Simulation summary

According to r2SCAN+U, the (110) facet of α-manganese molybdate (O-terminated, with O and Mn₂O₄ beneath) has a scalar surface stress ½ Tr f (positive if tensile) of 1.4 N/m.
According to band alignment in G0W0 (on r2SCAN's bands), the (0001) facet of rhombohedral aluminum carbide has a surface G₀W₀ ionization energy (IE) of the lowest-energy facet of 5.00 eV and a surface G0W0 electron affinity of 2.60 eV.
According to optPBE-vdW, PtSn₂S₃Se₃ (P3m1) has a V/N of 24.3 Å³ per atom.
At the DFT-r2SCAN level, Ba6Fe25S27 (P-4m2) shows a net magnetization of 0.41 Bohr magnetons per atom.
At the r2SCAN+rVV10 level, VK₄S₄ (P4₂/nmc) shows a V/N of 28.5 Å³ per atom.
At the DFT-r2SCAN level, ZnS (P3m1) (remark: signs depend on the cell's orientation) shows a piezoelectric stress constant (e15) of 0.08 C/m², a piezoelectric stress constant (e22) of 0.00 C/m², a piezoelectric stress constant (e31) of 0.10 C/m² and a piezoelectric stress constant (e33) of -0.16 C/m².
According to r2SCAN+U, Ca4MgNi3Si8O24 (C2) has a V/N of 10.9 Å³ per atom.
At the DFT (LDA) level, L12 Rh₃Ta (-1.2% uniaxial strain along [110]) shows a lowest zone-center optical phonon frequency (negative if imaginary) of 132.2 cm^-1.